* SrLa₅Al₃ (space group P6₃/mcm, hexagonal): r²SCAN Vzz(Sr) 2.69 ×10²¹ V/m², (Vxx − Vyy)/Vzz at the Sr site 0.00, magnitude of e²qQ/h at the Sr site 19.9 MHz, highest ν_NQR(Sr) 3.31 MHz, Vzz(Al) -0.49 ×10²¹ V/m², (Vxx − Vyy)/Vzz at the Al site 0.65
* WOF4 (space group I4): r2SCAN and r2SCAN+rVV10 (remark: signs depend on the cell's orientation) ionic contribution to the Pockels coefficient r33 6.74 pm/V, ionic contribution to the Pockels coefficient r13 0.90 pm/V, ionic contribution to the Pockels coefficient r51 -0.03 pm/V, ionic contribution to the Pockels coefficient r41 0.03 pm/V
* Cu3Sn (space group I4/mmm): r²SCAN wavenumber of the lowest-lying optical phonon at the Brillouin zone centre (negative if imaginary) 101.6 cm⁻¹, basal-plane resistivity due to electron-phonon scattering at 300 K 5.473 micro-ohm cm, phonon-limited resistivity along the c axis at 300 K 6.318 micro-ohm cm, λe-ph 0.276, average distance an electron travels between collisions at 300 K 17.96 nm; vs measured: Cu3Sn (phase not stated): resistivity 8.93 μΩ cm (298 K); Cu3Sn (ε, orthorhombic, Cmcm): resistivity 8.8 μΩ cm
* La3Zn2In (space group Cmmm): r²SCAN imaginary part of the interband dielectric function at 3 eV 9.1, imaginary part of the interband dielectric function at 5 eV 6.0
* CsRb2Bi (space group Fm-3m): r2SCAN+rVV10 cell volume per atom 44.8 Å³ per atom
* C₁₃H₉NO₄ (space group P-1, triclinic): r2SCAN+rVV10 modulus of rigidity (G) 5.4 GPa, elastic modulus (E) 14.5 GPa, lateral contraction ratio ν 0.34, calculated density 1.63 g cm⁻³, K 14.4 GPa, Ranganathan–Ostoja-Starzewski anisotropy index 15
* Hf₄SnC₂P (space group P-6m2, hexagonal): r²SCAN carbon 2p band centre (filled states only, Fermi level at zero) -3.53 eV, electron occupation of the 3p subshell per phosphorus atom 3.8, phosphorus 3p band centre (filled states only, Fermi level at zero) -3.22 eV
* Re₄Xe₃O₁₀F₁₄ (space group P-1, triclinic): r2SCAN+rVV10 shifted to the HSE06 gap direct absorption onset at α = 1 μm⁻¹ 3.73 eV, computed absorption onset relative to the band gap 0.48 eV, direct absorption onset at α = 10 μm⁻¹ 3.91 eV, direct optical absorption coefficient α at λ = 589 nm 0.00 per μm, photovoltaic efficiency limit of a 0.5 μm film from direct optical transitions 0.7 %
* LiCoAsO4 (space group P21/m): r2SCAN+U electron band mass 0.46 m0
* EuGe(BO₃)₂ (space group R-3, rhombohedral): r2SCAN shifted to the HSE06 gap computed absorption onset relative to the band gap 0.11 eV, direct absorption onset at α = 10 μm⁻¹ 2.87 eV, direct optical absorption coefficient α at λ = 589 nm 0.00 per μm, photovoltaic efficiency limit of a 0.5 μm film from direct optical transitions 11.9 %
* CaLaAl3O7 (space group Cmm2): r²SCAN r²SCAN bandgap excluding SOC 5.06 eV
* Y3Ga5ZrO14 (space group P321): r²SCAN pressure coefficient of the band gap dE_g/dP 32.7 meV/GPa, computed volume deformation potential of the band gap aV -4.70 eV, computed dE_g^dir/d ln V -4.75 eV, K 144 GPa
* Sb₃AsS₆ (space group Cmc2₁, orthorhombic): HSE06 computed VBM–CBM gap 2.13 eV
* YZn₅ (space group P6/mmm, hexagonal): r2SCAN+SOC near-Fermi-level density of states (DOS, window half-width ≈ 0.2 eV) 0.288 states/eV per atom
* Sr₂LaCu₂GaO₇(1 0 0) surface (space group Ima2, orthorhombic), half a plane of La termination above 2 O, from the bulk band edges: r²SCAN (remark: The ionisation energy lies outside the usual range, so it may be wrong) valence band maximum below the vacuum level 1.32 eV
* β-Si3N4 (space group P63/m), Mg on Si's site next to interstitial O: PBE0 (remark: the host may rearrange around Mg_Si–O_i(-4); Mg_Si–O_i(-4) may not be converged; Mg_Si–O_i can rearrange into a lower defect) (2-/4-) CTL above the VBM 3.87 eV